- monoclinic KLaCu2Sb2 (space group C2/m): r²SCAN magnetic moment 0.00 μB/formula unit